Calculated properties

## AgRbO (I4/mmm)
MACE-MPA-0+D3(BJ) (machine-learned potential) results
cell volume V: 589.1 Å³
number of formula units Z: 8
volume per atom: 24.55 Å³

## Zn2HgMgSe3S (Cm)
HSE06 results
cell volume V (16 atoms): 393.2 Å³

## Al3Pt2RuTh3 (P-62m)
r²SCAN results
cell volume V (Z = 2): 376.6 Å³
volume per atom: 20.92 Å³

## W2RhAg (P4/mmm)
r²SCAN results
cell volume V: 61.52 Å³
number of formula units Z: 1

## Be3HgS3Se (Pmm2)
PET-OMat-S (machine-learned potential) results
cell volume V (Z = 1): 142.4 Å³

## SC16 aluminum arsenide
PET-OMat-S+D3(BJ) (machine-learned potential) results
cell volume V: 332.9 Å³
number of atoms in the cell: 16

## BiInAu4 (R3)
PBEsol results
cell volume V (hexagonal axes): 362.6 Å³
number of atoms in the cell: 18
volume per atom: 20.14 Å³

## CSi2 (P3m1)
CHGNet 0.3.0 (machine-learned potential) results
cell volume V: 75.75 Å³
number of formula units Z: 2
volume per atom: 12.63 Å³

## PdSeS (C2/m)
r²SCAN+rVV10 results
cell volume V: 232.0 Å³
number of atoms in the cell: 12
volume per atom: 19.33 Å³

## magnesium oxide (MgO)
RPBE results
cell volume V: 80.69 Å³
number of formula units Z: 4

## Zn3Ta2Hf4C3 (C2/c)
r²SCAN results
cell volume V (Z = 4): 742.6 Å³

## cubic Y2O3 (Ia-3)
HSE06 results
cell volume V: 1187 Å³
number of formula units Z: 16

## CrSrO2 (P4/mmm)
r²SCAN+U results
cell volume V (Z = 1): 54.56 Å³

## niobium pentoxide (Nb2O5) (Pbam)
PBE results
cell volume V (Z = 2): 252.1 Å³

## NaC2O2 (C2/m)
PBEsol results
cell volume V (Z = 4): 257.3 Å³

## Ni4SeO3 (I-42m)
AM05 results
cell volume V (Z = 2): 184.5 Å³
volume per atom: 11.53 Å³

## AlCu2Ta (P63/mmc)
EAM (force field) results
cell volume V (8 atoms): 119.3 Å³
volume per atom: 14.91 Å³

## In5P2Sb3 (Imm2)
PET-OMAD-S (machine-learned potential) results
cell volume V: 610.4 Å³
number of formula units Z: 2

## Ni6Pt5PdFe2Mn2 (Fmm2)
r²SCAN results
cell volume V: 835.8 Å³
number of atoms in the cell: 64
volume per atom: 13.06 Å³

## ZrIrCuAl (F-43m)
LDA results
cell volume V (Z = 4): 240.8 Å³
volume per atom: 15.05 Å³

## V4Pr7C9 (C2/m)
PBE results
cell volume V (Z = 2): 722.4 Å³

## c-boron phosphide
PBEsol results
cell volume V (8 atoms): 92.60 Å³
volume per atom: 11.58 Å³

## sodium hydride (NaH) (Fm-3m)
PBEsol results
cell volume V (Z = 4): 110.0 Å³

## CrKF4 (P4/mbm)
r²SCAN+U results
cell volume V (Z = 2): 171.7 Å³

## Sn16PtCa7O32 (P1)
r²SCAN results
cell volume V: 854.6 Å³
number of atoms in the cell: 56

## K2SiS3 (C2/m)
PET-MAD-S 1.6 (machine-learned potential) results
cell volume V: 653.8 Å³
number of atoms in the cell: 24

## fergusonite LuNbO4 (C2/c)
PBEsol results
cell volume V (24 atoms): 281.4 Å³

## Ru2Ni3Si10 (Immm)
r²SCAN results
cell volume V (30 atoms): 409.9 Å³

## NbLiS3 (R-3)
PET-OMat-S (machine-learned potential) results
cell volume V (hexagonal axes, 30 atoms): 601.0 Å³

## In4AlN5 (R-3m)
PBEsol results
cell volume V (hexagonal axes): 351.5 Å³
number of formula units Z: 3
volume per atom: 11.72 Å³

## WAlInS6 (P-31c)
r²SCAN results
cell volume V (18 atoms): 361.1 Å³

## Cs4GeO4 (P-1)
r²SCAN results
cell volume V: 446.9 Å³
number of atoms in the cell: 18